formula  symmetry  theory  result
tetragonal Sr₂AgCuO₄  P4/mmm  DFT (LDA)  unit cell volume 106.2 Å³; number of formula units Z 1
cubic MgRh₂Al  Fm3̄m  DFT (r2SCAN)  unit cell volume (Z = 4) 220.6 Å³
CrFeNi  I4mm  DFT (r2SCAN)  unit cell volume (Z = 2) 71.28 Å³
hexagonal CaSb  P6₃/mmc  DFT (r2SCAN)  unit cell volume (Z = 2) 130.3 Å³
tetragonal AgCd₂AlS₄  I4̄2m  DFT (r2SCAN)  unit cell volume (Z = 2) 372.2 Å³
orthorhombic KGaS₃  Cmc2₁  DFT-PBEsol  unit cell volume (20 atoms) 489.3 Å³
SnGe  F-43m  GFN1-xTB (tight binding)  unit cell volume 226.2 Å³; number of formula units Z 4
trigonal TaNbN₂  P3m1  DFT (r2SCAN)  unit cell volume 104.5 Å³; number of formula units Z 2
orthorhombic LaNi₂In  Pmma  DFT-PBEsol  unit cell volume 149.7 Å³; number of atoms in the cell 8
KLiV2O6  I-4  DFT (r2SCAN)  unit cell volume 625.6 Å³; number of formula units Z 4
rhombohedral CsRb₂Ag₃Sb₂  R3̄m  r2SCAN+rVV10  unit cell volume (hexagonal axes, Z = 3) 808.3 Å³
L10 CoNi  P4/mmm  DFT (r2SCAN)  unit cell volume (Z = 1) 21.26 Å³; volume per atom 10.63 Å³
trirutile ZnTa₂O₆  -  AM05  unit cell volume 206.4 Å³; number of atoms in the cell 18
tetragonal RuFe₂ZnC  P4/mmm  WC  unit cell volume (5 atoms) 56.34 Å³
orthorhombic GaAlBAs₃  Imm2  DFT-PBEsol  unit cell volume 233.5 Å³; number of atoms in the cell 12
monoclinic K₂Cr₂UTe₆  C2/m  r2SCAN+rVV10  unit cell volume 730.4 Å³; number of formula units Z 2